With r²SCAN+U, we obtain for cubic magnesium cadmium iron oxide (MgCdFe4O8) (space group F-43m, No. 216) a total spin moment per formula unit of 0.00 μB.
Calculations on orthorhombic V-Ru-Ir compound VRu2Ir (space group Imm2, No. 44) with DFT-r2SCAN yield a total spin moment per formula unit of 0.2 μB.
Calculations on tetragonal silver magnesium aluminum telluride (AgMg2AlTe4) (space group I-42m, No. 121) with HSEsol yield a total spin moment per formula unit of 0.00 μB.
With DFT-r2SCAN, we obtain for MnFeGe2 (space group P21) a total spin moment per formula unit of 4.74 μB.
With DFT-r2SCAN, we obtain for Rb7Ni2F11 (space group I4/mmm) a total spin moment per formula unit of 0.00 μB.
Calculations on LiMgIrIn (space group F-43m) with DFT-r2SCAN yield a total spin moment per formula unit of 0.00 μB.
With DFT-HSE06, we obtain for tetragonal EuLiSF (space group P4/nmm, No. 129) (remark: another spin order may be lower) a total spin moment per formula unit of 7.0 μB.
Calculations on monoclinic silver telluride (AgTe) (space group C2/m, No. 12) with optB86b-vdW yield a total spin moment per formula unit of 0.00 μB.
Calculations on triclinic UVO3(AsO4)(SeO4) (space group P-1, No. 2) with r²SCAN+D4 yield a total spin moment per formula unit of 0.00 μB.
With DFT-r2SCAN, we obtain for rhombohedral potassium indium osmium oxide (K3In3OsO8) (space group R-3m, No. 166) a total spin moment per formula unit of 0.00 μB.
Calculations on CaAg2Te2 (space group P-3m1) with r²SCAN+rVV10 yield a total spin moment per formula unit of 0.00 μB.
With DFT-r2SCAN, we obtain for monoclinic osmium iron boride (OsFe3B4) (space group Pm, No. 6) (remark: another spin order may be lower) a total spin moment per formula unit of 5.99 μB.
Calculations on tetragonal Ta-Ga-Al compound TaGa2Al (space group I-4m2, No. 119) with DFT-r2SCAN yield a total spin moment per formula unit of 0.00 μB.
With DFT-r2SCAN, we obtain for orthorhombic CoNS (space group Pca21, No. 29) a total spin moment per formula unit of 0.00 μB.
With r²SCAN+U, we obtain for Ba4Fe2WMoO12 (space group C2) a total spin moment per formula unit of 0.00 μB.
With DFT-r2SCAN, we obtain for orthorhombic gadolinium palladium silicide (GdPdSi) (space group Pnma, No. 62) a total spin moment per formula unit of 0.00 μB.